Calculated properties

MACE-MPA-0+D3(BJ) (machine-learned potential) run on Sc4N2O3 (space group C2/m) finished: unit cell volume = 218.9 Å³, number of formula units Z = 2
GGA-PBEsol run on Os4Sb4Te3S (space group P1) finished: unit cell volume = 254.5 Å³, number of atoms in the cell = 12
GGA-PBEsol run on TaTi6 (space group I4/mmm) finished: unit cell volume = 233.3 Å³, number of formula units Z = 2, volume per atom = 16.67 Å³
rev-vdW-DF2 run on Cs3RbLi2P2 (space group Pm) finished: unit cell volume = 278.3 Å³, number of atoms in the cell = 8
MACE-MPA-0 (machine-learned potential) run on W5Nb4 (space group C2/m) finished: unit cell volume (Z = 2) = 304.2 Å³, volume per atom = 16.90 Å³
r²SCAN run on CaBe2N2 (space group I4/mcm) finished: unit cell volume (Z = 4) = 209.6 Å³
GFN1-xTB (tight binding) run on Ge2Si (space group Imma) finished: unit cell volume = 281.9 Å³, number of formula units Z = 4, volume per atom = 23.49 Å³
r²SCAN run on Zn12As7Te2 (space group Cm) finished: unit cell volume = 918.5 Å³, number of formula units Z = 2
PET-OMAD-S (machine-learned potential) run on Zn3SnO (space group Pm-3m) finished: unit cell volume = 76.53 Å³, number of formula units Z = 1
r²SCAN run on Zn6HgSe3Te4 (space group R3m) finished: unit cell volume (hexagonal axes) = 1132 Å³, number of atoms in the cell = 42
r2SCAN+rVV10 run on Cs2MgH4 (space group Pnma) finished: unit cell volume = 682.4 Å³, number of formula units Z = 4
r2SCANh run on delafossite copper aluminum oxide (space group R-3m) finished: unit cell volume (hexagonal axes) = 118.1 Å³, number of atoms in the cell = 12
HSE06 run on CuAgIn2Sn2Se8 (space group Imm2) finished: unit cell volume (28 atoms) = 705.4 Å³
MACE-MPA-0 (machine-learned potential) run on Ni3Pb (space group P63/mmc) finished: unit cell volume (8 atoms) = 111.4 Å³
rMS-RPBEl run on CaLaAu4 (space group Imm2) finished: unit cell volume = 278.7 Å³, number of atoms in the cell = 12
GGA-PBEsol run on SiSn (space group P-3m1) finished: unit cell volume (4 atoms) = 105.7 Å³, volume per atom = 26.43 Å³
PET-OMAD-S (machine-learned potential) run on MgAl (space group Cmcm) finished: unit cell volume = 153.7 Å³, number of formula units Z = 4, volume per atom = 19.22 Å³
r²SCAN run on GaAlSe3 (space group Cc) finished: unit cell volume = 507.5 Å³, number of formula units Z = 4, volume per atom = 25.38 Å³
GGA-PBE run on geikielite (magnesium titanate) finished: unit cell volume (hexagonal axes, Z = 6) = 319.4 Å³
r²SCAN run on YNi2 (space group I4/mmm) finished: unit cell volume (12 atoms) = 198.2 Å³
r2SCAN+U run on FeF3 (space group P63/m) finished: unit cell volume = 320.4 Å³, number of atoms in the cell = 24
r²SCAN run on Sr4HgF10 (space group I4/m) finished: unit cell volume = 473.4 Å³, number of formula units Z = 2
r²SCAN run on La2Zn5Ga3 (space group Ibam) finished: unit cell volume = 777.2 Å³, number of atoms in the cell = 40
r²SCAN run on Pd2SeS (space group P42) finished: unit cell volume = 300.0 Å³, number of formula units Z = 4
r2SCAN+rVV10 run on NaScF3 (space group Cmcm) finished: unit cell volume (Z = 4) = 255.0 Å³, volume per atom = 12.75 Å³
GGA-PBEsol run on silver niobate (space group R-3c) finished: unit cell volume (hexagonal axes, Z = 6) = 388.5 Å³, volume per atom = 12.95 Å³
MACE-MPA-0 (machine-learned potential) run on MgLaPd2Al (space group I-4m2) finished: unit cell volume = 208.5 Å³, number of atoms in the cell = 10
r²SCAN run on Tb3Al (space group Pm-3m) finished: unit cell volume (Z = 1) = 107.6 Å³
r2SCAN+rVV10 run on CoNb3Se8 (space group P-6m2) finished: unit cell volume = 254.6 Å³, number of atoms in the cell = 12, volume per atom = 21.22 Å³
PET-OMat-S (machine-learned potential) run on ZrCoBi (space group F-43m) finished: unit cell volume = 241.7 Å³, number of atoms in the cell = 12
GGA-PBEsol run on Li3ReH6 (space group Fm-3m) finished: unit cell volume = 347.9 Å³, number of atoms in the cell = 40
r2SCAN+rVV10 run on InAlBi2 (space group I-42d) finished: unit cell volume = 554.9 Å³, number of formula units Z = 4